DFT results

Compound; Space group; System; Theory; Result; observed
rhombohedral Cs4GeBr3Cl3; R3c; -; r²SCAN+rVV10; "density ρ 3.68 g cm⁻³; atomization energy per atom 3.24 eV per atom"; -
Co2MnAl; Fm-3m; -; r2SCAN meta-GGA; "density ρ 7.31 g cm⁻³; atomization energy per atom 4.42 eV per atom; electronic density of states at the Fermi level N(E_F) 0.41 per eV per atom"; -
rhombohedral Li4EuP2; R-3m; -; r2SCAN meta-GGA; "density ρ 3.34 g cm⁻³; energy relative to competing phases -6 meV per atom; atomization energy per atom 3.14 eV per atom; electronic density of states at the Fermi level N(E_F) 0.21 per eV per atom"; -
GdPd2Bi; I4/mmm; -; r2SCAN meta-GGA; "density ρ 11.58 g cm⁻³; energy relative to competing phases 110 meV per atom; atomization energy per atom 4.36 eV per atom; electronic density of states at the Fermi level N(E_F) 0.26 per eV per atom"; -
tetragonal Fr2TeI4Br2; I4/mmm; -; r²SCAN+rVV10; "density ρ 5.39 g cm⁻³; energy relative to competing phases 8 meV per atom"; -
orthorhombic K3Pt2O4; Cmcm; -; r2SCAN meta-GGA; "density ρ 5.86 g cm⁻³; energy relative to competing phases -69 meV per atom; atomization energy per atom 4.02 eV per atom"; -
trigonal LiBiOTe; P3m1; -; vdW-DF3-opt2; "density ρ 6.86 g cm⁻³; energy relative to competing phases 206 meV per atom"; -
elpasolite K2LiScF6; Fm-3m; -; r²SCAN+rVV10; "density ρ 3.10 g cm⁻³; energy relative to competing phases -24 meV per atom; atomization energy per atom 4.95 eV per atom"; -
tetragonal Y2Pt2Pb; P4/mbm; -; DFT (PBE); "density ρ 11.25 g cm⁻³; energy relative to competing phases -27 meV per atom; atomization energy per atom 5.52 eV per atom; electronic density of states at the Fermi level N(E_F) 0.50 per eV per atom"; -
rhombohedral BaCO3; R3m; -; DFT (PBE); "density ρ 4.19 g cm⁻³; energy relative to competing phases 22 meV per atom; atomization energy per atom 6.09 eV per atom"; BaCO3 (Pnma): density = 4.29 g/cm³ (293 K)
cubic K3Bi; Fm-3m; -; r2SCAN meta-GGA; "density ρ 3.40 g cm⁻³; energy relative to competing phases 13 meV per atom; atomization energy per atom 1.71 eV per atom"; K3Bi (hexagonal, P63/mmc): density = 2.98 g/cm³ (calculated (X-ray) density)
orthorhombic BaGd2NiO5; Immm; -; r²SCAN+U; density ρ 7.73 g cm⁻³; -
Ag2PdCl4; Cmce; -; r2SCAN meta-GGA; "density ρ 4.66 g cm⁻³; energy relative to competing phases 2 meV per atom; atomization energy per atom 2.80 eV per atom"; -
NaAlPCl7; R3; -; DFT (PBE); "density ρ 1.56 g cm⁻³; energy relative to competing phases 46 meV per atom; atomization energy per atom 3.08 eV per atom"; -
orthorhombic NaAlSeS; Pna21; -; r2SCAN meta-GGA; "density ρ 2.74 g cm⁻³; energy relative to competing phases 10 meV per atom; atomization energy per atom 3.85 eV per atom"; -
Sn2Te; P-3m1; no spin; r2SCAN meta-GGA; "density ρ 6.73 g cm⁻³; atomization energy per atom 2.92 eV per atom; electronic density of states at the Fermi level N(E_F) 0.517 per eV per atom"; -